DFT results

crystal & symmetry & functional & result \\
\hline
Zr3PtNiCuAl3 & P-6 & mBEEF & unit cell volume 148.3 Å³; number of formula units Z 1 \\
monoclinic CoRuNi2 & C2/m, No. 12 & PET-OMat-S (machine-learned potential) & conventional cell volume (Z = 2) 93.00 Å³ \\
rhombohedral Cu2Ni3O5 & R-3m, No. 166 & r²SCAN & cell volume (hexagonal axes) 273.3 Å³; number of formula units Z 3 \\
tetragonal Na5Pr4Ge4O16F & I-4, No. 82 & r²SCAN & unit-cell volume 839.4 Å³; number of atoms in the cell 60 \\
hexagonal MgTi5 & P-6m2, No. 187 & r²SCAN & conventional cell volume (6 atoms) 108.1 Å³ \\
tetragonal MgCdSe2 & I4_1/amd, No. 141 & GGA-PBEsol & conventional cell volume 342.2 Å³; number of atoms in the cell 16 \\
Ni3Se4 & Fd-3m & r²SCAN+rVV10 & unit cell volume 969.9 Å³; number of formula units Z 8 \\
LaAgTe2 & R-3m & r²SCAN+rVV10 & volume of the conventional unit cell (hexagonal axes) 503.8 Å³; number of formula units Z 3; volume per atom 41.98 Å³ \\
orthorhombic NbPS & Immm, No. 71 & GGA-PBEsol & unit-cell volume (Z = 4) 189.0 Å³; volume per atom 15.75 Å³ \\
tetragonal RbKCu2F6 & P4/m, No. 83 & r²SCAN & conventional cell volume (10 atoms) 137.1 Å³ \\
ZnHg2S3 & Cc & r²SCAN & cell volume (24 atoms) 566.6 Å³ \\
Mn2GeS4 & I-42m & LDA & unit cell volume 274.8 Å³; number of formula units Z 2; volume per atom 19.63 Å³ \\
trigonal SnMo2S5Te & P3m1, No. 156 & rev-vdW-DF2 & cell volume (9 atoms) 183.6 Å³; volume per atom 20.40 Å³ \\
orthorhombic VNbS4 & Cmmm, No. 65 & GGA-PBEsol & unit cell volume 218.7 Å³; number of formula units Z 2 \\
monoclinic GaAlB2P4 & Pm, No. 6 & HSE & volume of the unit cell 126.9 Å³; number of atoms in the cell 8; volume per atom 15.86 Å³ \\
ZrB12 & Fm-3m & r²SCAN & unit cell volume 404.0 Å³; number of atoms in the cell 52 \\
cubic Cd4SiGeO8 & F-43m, No. 216 & GGA-PBEsol & volume of the conventional unit cell (56 atoms) 676.9 Å³ \\
hexagonal Sc4GaC2Bi & P-6m2, No. 187 & PET-OMat-S (machine-learned potential) & unit cell volume (Z = 1) 146.1 Å³ \\
tetragonal NaLiSc2S4 & P4/mmm, No. 123 & rev-vdW-DF2 & unit cell volume 145.2 Å³; number of formula units Z 1 \\
tetragonal lanthanum sulfide chloride & P4/nmm, No. 129 & r²SCAN+D4 & unit cell volume (Z = 2) 162.9 Å³ \\
monoclinic Sr2Zn2As3 & C2/m, No. 12 & r²SCAN & volume of the conventional unit cell (Z = 4) 672.6 Å³ \\
monoclinic Hf2Te3Se5 & Pm, No. 6 & GGA-PBEsol & volume of the unit cell 262.3 Å³; number of atoms in the cell 10 \\
orthorhombic CaPtIn4 & Cmcm, No. 63 & r²SCAN & volume of the conventional unit cell 566.6 Å³; number of formula units Z 4; volume per atom 23.61 Å³ \\
tetragonal Hf5MoRu4 & P4/mmm, No. 123 & PET-OMAD-S (machine-learned potential) & unit cell volume 167.3 Å³; number of atoms in the cell 10; volume per atom 16.73 Å³ \\